Computed values

| compound | symmetry | case | functional | remark | result |
|---|---|---|---|---|---|
| cubic Ge6Pd20Y3 | Fm-3m, #225 | - | DFT (r2SCAN) | - | bare Drude plasma energy 2.83 eV; quasi-static Q_LSPR (−ε_1/ε_2) at 633 nm 0.30; fraction of incident sunlight absorbed by an opaque specimen 43 %; fraction of daylight transmitted by a 10-nm-thick film 35 %; interband ε_2 averaged over 800–2500 nm 38 |
| cubic Lu2Ti2O7(110) deposited on cubic AlP(110) | - | - | r2SCAN+rVV10 with HSE06 band edges | - | valence-band edge of Lu2Ti2O7 above that of AlP -0.99 eV; conduction-band edge of Lu2Ti2O7 above that of AlP 1.01 eV |
| Zr3In | P63/mmc | - | DFT-PBEsol | - | lowest Γ-point phonon frequency excluding acoustic modes (imaginary reported as negative) 84.42 cm^-1; basal-plane resistivity due to electron-phonon scattering at 300 K 97.35 μΩ·cm; c-axis resistivity due to electron-phonon scattering at 300 K 38.29 μΩ·cm; λ 0.442; electronic MFP λ_e (T = 300 K) 6.796 nm |
| PaRh2Pt | P4/mmm | - | DFT (r2SCAN) | - | partial DOS of Pa 6d states at E_F per eV and Pa atom 0.17; partial DOS of Pa 5f states at E_F per eV and Pa atom 0.23; partial DOS of Rh 4d states at E_F per eV and Rh atom 0.98; partial DOS of Pt 5d states at E_F per eV and Pt atom 0.64 |
| orthorhombic RhSr2Zn | Amm2, #38 | - | DFT (r2SCAN) | - | λ_dip (reflectance) 460 nm; reflectivity at the dip wavelength 49 % |
| amorphous Hf57Mg43 oxide | - | - | r2SCAN+rVV10 | a learned potential made the glass; this method failed its lab check; its conductivities tend to be low | harmonic (Allen-Feldman) thermal conductivity at 100 K 0.400 W/m·K; harmonic (Allen-Feldman) thermal conductivity at 150 K 0.576 W/m·K; harmonic (Allen-Feldman) thermal conductivity at 200 K 0.710 W/m·K; harmonic (Allen-Feldman) thermal conductivity at 250 K 0.805 W/m·K; harmonic (Allen-Feldman) thermal conductivity at 400 K 0.955 W/m·K; harmonic (Allen-Feldman) thermal conductivity at 500 K 1.00 W/m·K |
| amorphous Ge44Si21Te23Se12 | - | - | r2SCAN+rVV10 | a learned potential made the glass | dens. 4.73 g cm⁻³ |
| orthorhombic Al3Ga8La3 | Immm, #71 | - | DFT (r2SCAN) | metallic, and in good metals electrons carry most of the heat | B/G ratio 1.58; longitudinal sound velocity 4.69 km/s; S-wave velocity V_S 2.75 km/s; average acoustic velocity 3.05 km/s; Debye temperature 333 K; amorphous limit of the lattice thermal conductivity 0.76 W/m·K |
| orthorhombic CuMgO2 | Cmme, #67 | uniaxial strain ∥ [010]: -1.5% | DFT (r2SCAN) | - | atomic volume 9 A^3/atom |
| rhombohedral Cr8Cu3Se16Zn | R3m, #160 | - | DFT (r2SCAN) | - | N(E_F) 0.36 per eV per atom |
| Ce3Si2S8Br | C2/c | - | DFT (r2SCAN) | - | magnetic moment 0.1 μB per atom |
| tetragonal BiLa5Ru2 | I4/mcm, #140 | - | DFT (r2SCAN) | - | plasma frequency 2.07 eV; r.m.s. Fermi speed 2.48 ×10⁵ m/s; λ × ρ_0 31.1 ×10⁻¹⁶ Ω m²; minimum plasma frequency 1.85 eV; largest principal value of ω_p 2.17 eV; ρλ product along the best axis 29.5 ×10⁻¹⁶ Ω m² |
| rhombohedral O2RbY | R-3m, #166 | yttrium-on-rubidium antisite defect (YRb) | r2SCAN with HSE06 band edges | further charges may be stable | emission linewidth at 300 K for hole capture by the +1 charge state 0.64 eV |
| orthorhombic BGaMgO4 | Cmcm, #63 | - | DFT (r2SCAN) | - | atomic volume 9 A^3/atom |
| hexagonal CoLa3O6S3W | P63/m, #176 | sulfur vacancy (VS), in the growth environment that most promotes this defect | r2SCAN with HSE06 band edges | further charges may be stable | formation energy (charge +2, Fermi level at VBM) -0.86 eV; formation energy (charge +1, Fermi level at VBM) -0.52 eV; formation energy (charge 0, Fermi level at VBM) 0.56 eV |
| tetragonal Au6CaGa | P4/mmm, #123 | - | DFT (r2SCAN) | - | partial DOS of Ca 3d states at E_F per eV and Ca atom 0.27; partial DOS of Au 5d states at E_F per eV and Au atom 0.089; partial DOS of Ga 4s states at E_F per eV and Ga atom 0.095; partial DOS of Ga 4p states at E_F per eV and Ga atom 0.57 |